Ti (P6/mmm) / GFN1-xTB (tight binding) / volume of the conventional unit cell 54.55 Å³ / number of atoms in the cell 3
BeCd3S3Se (R3m, rhombohedral) / PET-OMAD-S (machine-learned potential) / volume of the unit cell (hexagonal axes) 546.9 Å³ / number of formula units Z 3
GeNiTa (P-62m, hexagonal) / DFT (r2SCAN) / unit-cell volume (9 atoms) 126.5 Å³
Al3As4Ga (Pm-3m, cubic) / DFT-PBE / cell volume 151.3 Å³ / number of formula units Z 1 / volume per atom 18.92 Å³
Cl3HgTl (Pnma, orthorhombic) / revTPSS / conventional cell volume (Z = 4) 589.4 Å³ / volume per atom 29.47 Å³
Li2Mg3MnO6 (C2/m, monoclinic) / r²SCAN+U / volume of the conventional unit cell (24 atoms) 209.3 Å³ / volume per atom 8.720 Å³
NaCl-type copper(I) chloride / DFT-PBEsol / cell volume (Z = 4) 125.3 Å³ / volume per atom 15.67 Å³
IrSiO4 (C2) / DFT (r2SCAN) / volume of the conventional unit cell 1772 Å³ / number of formula units Z 26 / volume per atom 11.36 Å³
Ge2O6Si (P-42_1m, tetragonal) / DFT (r2SCAN) / conventional cell volume 158.2 Å³ / number of formula units Z 2 / volume per atom 8.790 Å³
Cs2Sn2O3 (I213) / DFT-PBE / conventional cell volume (Z = 4) 768.6 Å³
RbCs5As2 (P3m1) / MACE-MPA-0 (machine-learned potential) / cell volume 389.6 Å³ / number of formula units Z 1
MgO3Zn2 (Cm, monoclinic) / MACE-MPA-0 (machine-learned potential) / unit cell volume 295.5 Å³ / number of atoms in the cell 24 / volume per atom 12.31 Å³
LaB4 (P4/mbm) / DFT-PBE / unit cell volume 223.6 Å³ / number of atoms in the cell 20
IrRh2S8 (P-1) / DFT-PBEsol / unit cell volume (11 atoms) 177.2 Å³
Hf3Ti2W (Cmmm) / PET-MAD-S 1.6 (machine-learned potential) / cell volume V 235.5 Å³ / number of atoms in the cell 12
C2GePb (P-4m2, tetragonal) / PET-MAD-S 1.6+D3(BJ) (machine-learned potential) / unit cell volume 59.65 Å³ / number of atoms in the cell 4
Cu2Si2As3P (Pmn21) / DFT (r2SCAN) / conventional cell volume (16 atoms) 311.7 Å³
As3SeY4 (Pm-3m, cubic) / DFT (r2SCAN) / unit cell volume 195.4 Å³ / number of formula units Z 1 / volume per atom 24.43 Å³
Cu2InLuO4 (P-3m1, trigonal) / r²SCAN+D3(BJ) / cell volume V (8 atoms) 111.6 Å³ / volume per atom 13.94 Å³
Cu2ZnSnS2Se2 (Fmm2) / MACE-MPA-0 (machine-learned potential) / conventional cell volume (Z = 4) 707.0 Å³ / volume per atom 22.09 Å³
BeHg3S3Te (R3m, rhombohedral) / DFT (LDA) / cell volume (hexagonal axes, 24 atoms) 560.6 Å³
MgZnTe2 (P3m1) / RPBE / volume of the unit cell 132.4 Å³ / number of formula units Z 1
B2Co2La (I4/mmm, tetragonal) / DFT (r2SCAN) / cell volume 131.9 Å³ / number of formula units Z 2 / volume per atom 13.19 Å³
ZrMnPd14 (P4/mmm) / DFT (r2SCAN) / unit cell volume (16 atoms) 243.4 Å³
LaLiP2Pb (Pmmm, orthorhombic) / DFT-PBEsol / volume of the conventional unit cell 106.3 Å³ / number of atoms in the cell 5 / volume per atom 21.26 Å³
NiO2Rb3 (P4_2/mnm, tetragonal) / r²SCAN+rVV10 / cell volume (12 atoms) 280.4 Å³ / volume per atom 23.37 Å³
Nb2Se3 (C2/m, monoclinic) / r²SCAN+rVV10 / unit cell volume 449.4 Å³ / number of formula units Z 4
LiAlZr2O6 (Pmm2) / DFT-PBEsol / volume of the unit cell 127.7 Å³ / number of formula units Z 1
NbO8RuSr4 (Cmmm, orthorhombic) / DFT (r2SCAN) / cell volume V (Z = 2) 396.5 Å³
Cu2O4Ti (P1, triclinic) / DFT (r2SCAN) / conventional cell volume (Z = 3) 217.1 Å³ / volume per atom 10.34 Å³
KNa3S4Ti (P-43m, cubic) / DFT (r2SCAN) / cell volume (9 atoms) 286.6 Å³
TaTiCo3Cu (R3m) / MACE-MPA-0 (machine-learned potential) / unit cell volume (hexagonal axes, Z = 3) 229.7 Å³ / volume per atom 12.76 Å³